{"compound": "tetragonal zirconium(IV) silicate", "space_group": "I4_1/amd, No. 141", "system": "substitutional N impurity at the O site (N_O), in the growth environment that most promotes this defect", "method": "r2SCAN with HSE06 band edges", "E_form at the VBM (q = +2) [eV]": 0.21, "E_form at the VBM (q = +1) [eV]": 1.19, "E_form at the VBM (q = 0) [eV]": 2.38, "E_form at the VBM (q = -1) [eV]": 4.90}
{"compound": "monoclinic Cd2Si2AsP3", "space_group": "C2, No. 5", "system": "As vacancy (V_As), in the growth environment that most promotes this defect", "method": "r2SCAN with HSE06 band edges", "E_form at the VBM (q = -3) [eV]": 7.57}
{"compound": "triclinic Bi25GaO39", "space_group": "P1, No. 1", "system": "Bi vacancy (V_Bi), at (0.25, 0.07, 0.58) on Wyckoff site 1a, growth optimized to form this defect", "method": "r2SCAN with HSE06 band edges", "remark": "further charges may be stable", "E_form at the VBM (q = -3) [eV]": 6.35}
{"compound": "rhombohedral SbAsTeSe2", "space_group": "R3m, No. 160", "system": "substitutional F impurity at the Se site (F_Se), at (0, 0, 0.39) on Wyckoff site 3a, growth optimized to form this defect", "method": "r2SCAN+rVV10 with HSE06 band edges", "E_form at the VBM (q = +1) [eV]": 0.57, "E_form at the VBM (q = 0) [eV]": 1.06, "E_form at the VBM (q = -1) [eV]": 1.68}
{"compound": "tetragonal KLi2AsSe4", "space_group": "I-42m, No. 121", "system": "substitutional Mo impurity at the As site (Mo_As), in the growth environment that most promotes this defect", "method": "r2SCAN+rVV10 with HSE06 band edges", "remark": "further charges may be stable", "E_form at the VBM (q = +1) [eV]": 0.24, "E_form at the VBM (q = 0) [eV]": 1.27, "E_form at the VBM (q = -1) [eV]": 3.27}
{"compound": "orthorhombic dicalcium silicide", "system": "interstitial H atom (H_i), in the growth environment that most promotes this defect", "method": "r2SCAN with HSE06 band edges", "E_form at the VBM (q = +1) [eV]": 0.61, "E_form at the VBM (q = -1) [eV]": 1.19}
{"compound": "post-perovskite MgGeO3", "space_group": "Cmcm", "system": "interstitial O, in the growth that favours it most", "method": "r2SCAN with HSE06 band edges", "E_form at the VBM (q = +2) [eV]": 2.22, "E_form at the VBM (q = +1) [eV]": 1.86, "E_form at the VBM (q = 0) [eV]": 3.32, "E_form at the VBM (q = -1) [eV]": 7.88, "E_form at the VBM (q = -2) [eV]": 11.91}
{"compound": "orthorhombic MgHg2Se3", "space_group": "Imm2, No. 44", "system": "antisite Se on the Hg sublattice (Se_Hg), in the growth environment that most promotes this defect", "method": "r2SCAN+rVV10 with HSE06 band edges", "remark": "further charges may be stable", "E_form at the VBM (q = +2) [eV]": 0.93, "E_form at the VBM (q = +1) [eV]": 1.15, "E_form at the VBM (q = 0) [eV]": 1.51}
{"compound": "cubic Ba2ScSbO6", "space_group": "Fm-3m, No. 225", "system": "antisite Sb on the Sc sublattice (Sb_Sc), in the growth environment that most promotes this defect", "method": "r2SCAN with HSE06 band edges", "remark": "further charges may be stable", "E_form at the VBM (q = +2) [eV]": -5.09, "E_form at the VBM (q = +1) [eV]": -1.90}
{"compound": "tetragonal oxovanadium(V) phosphate", "space_group": "P4/n, No. 85", "system": "substitutional N impurity at the O site (N_O), 2c site (0.25, 0.25, 0.75), most favorable growth conditions for this defect", "method": "r2SCAN+rVV10 with HSE06 band edges", "E_form at the VBM (q = +2) [eV]": 1.79, "E_form at the VBM (q = 0) [eV]": 4.26, "E_form at the VBM (q = -1) [eV]": 5.47}
{"compound": "K-phase YSiO2N", "space_group": "C2/c, No. 15", "system": "antisite O on the N sublattice (O_N), Wyckoff position 8f (0.1, 0.34, 0.12), at the chemical potential limit most favorable to the defect", "method": "r2SCAN with HSE06 band edges", "remark": "By its imaginary polar vibration the perfect crystal would distort at 0 K, and these numbers are for the undistorted form", "E_form at the VBM (q = +1) [eV]": -2.94, "E_form at the VBM (q = -1) [eV]": 6.29}
{"compound": "rhombohedral Ba2Zr7O16", "space_group": "R-3, No. 148", "system": "O vacancy (V_O), Wyckoff position 18f (0.01, 0.29, 0.14), at the chemical potential limit most favorable to the defect", "method": "r2SCAN with HSE06 band edges", "remark": "further charges may be stable", "E_form at the VBM (q = +2) [eV]": -6.70, "E_form at the VBM (q = +1) [eV]": -3.01, "E_form at the VBM (q = 0) [eV]": 0.96}
{"compound": "monoclinic Cu2HgSnSe3S", "space_group": "Cm, No. 8", "system": "substitutional F impurity at the S site (F_S), in the growth environment that most promotes this defect", "method": "r2SCAN with HSE06 band edges", "remark": "further charges may be stable", "E_form at the VBM (q = +1) [eV]": 0.67, "E_form at the VBM (q = -1) [eV]": 2.22}
{"compound": "In2GeS4", "space_group": "Pnma", "system": "S vacancy, site 4c at 0.38 0.25 0.47, in the growth that favours it most", "method": "r2SCAN with HSE06 band edges", "remark": "further charges may be stable", "E_form at the VBM (q = +2) [eV]": 0.14, "E_form at the VBM (q = 0) [eV]": 1.81}
{"compound": "tetragonal diindium trisulfide", "space_group": "I4_1/amd, No. 141", "system": "substitutional Cl impurity at the S site (Cl_S), 16h position, fractional coordinates 0, 0.01, 0.08, optimal growth conditions for forming this defect", "method": "r2SCAN with HSE06 band edges", "remark": "further charges may be stable", "E_form at the VBM (q = +1) [eV]": -1.64, "E_form at the VBM (q = 0) [eV]": 0.21}
{"compound": "orthorhombic Pb3ZrTi2O9", "space_group": "Pmm2, No. 25", "system": "substitutional Al impurity at the Zr site (Al_Zr), in the growth environment that most promotes this defect", "method": "r2SCAN with HSE06 band edges", "remark": "further charges may be stable", "E_form at the VBM (q = +1) [eV]": 1.73, "E_form at the VBM (q = 0) [eV]": 1.13, "E_form at the VBM (q = -1) [eV]": 1.59}
{"compound": "InTe", "space_group": "R-3m", "system": "Sb on Te's site, in the growth that favours it most", "method": "r2SCAN+rVV10 with HSE06 band edges", "E_form at the VBM (q = 0) [eV]": 0.80, "E_form at the VBM (q = -1) [eV]": 0.83}
{"compound": "monoclinic ScAl3N4", "space_group": "Cm, No. 8", "system": "substitutional Mg impurity at the Sc site (Mg_Sc), in the growth environment that most promotes this defect", "method": "r2SCAN with HSE06 band edges", "E_form at the VBM (q = -1) [eV]": 2.07}
{"compound": "orthorhombic CdZnS2", "space_group": "Pmc2_1, No. 26", "system": "antisite Zn on the Cd sublattice (Zn_Cd), in the growth environment that most promotes this defect", "method": "r2SCAN with HSE06 band edges", "E_form at the VBM (q = +2) [eV]": 0.89, "E_form at the VBM (q = 0) [eV]": 0.05}
{"compound": "titanite-type CaAlTaO5", "system": "antisite Al on the Ca sublattice (Al_Ca), in the growth environment that most promotes this defect", "method": "r2SCAN with HSE06 band edges", "E_form at the VBM (q = +1) [eV]": -1.99, "E_form at the VBM (q = 0) [eV]": 2.55, "E_form at the VBM (q = -1) [eV]": 7.11}
{"compound": "2H epsilon-gallium monoselenide", "system": "substitutional As impurity at the Se site (As_Se), 2i site at (2/3, 1/3, 0.15), under the growth conditions most favorable for the defect", "method": "r2SCAN+rVV10 with HSE06 band edges", "E_form at the VBM (q = 0) [eV]": 1.28, "E_form at the VBM (q = -1) [eV]": 1.34}
{"compound": "cubic Mg3ZnTe4", "space_group": "P-43m, No. 215", "system": "substitutional Al impurity at the Mg site (Al_Mg), in the growth environment that most promotes this defect", "method": "r2SCAN+rVV10 with HSE06 band edges", "remark": "further charges may be stable", "E_form at the VBM (q = +1) [eV]": -1.36, "E_form at the VBM (q = -1) [eV]": 3.83}
{"compound": "double perovskite lanthanum magnesium titanate", "system": "interstitial H atom (H_i), in the growth environment that most promotes this defect", "method": "r2SCAN with HSE06 band edges", "remark": "further charges may be stable", "E_form at the VBM (q = +1) [eV]": -1.52, "E_form at the VBM (q = -1) [eV]": 6.58}
{"compound": "HgCd2Te3", "space_group": "Cmc21", "system": "Cd on Hg's site, in the growth that favours it most", "method": "r2SCAN+rVV10 with HSE06 band edges", "E_form at the VBM (q = 0) [eV]": -0.03}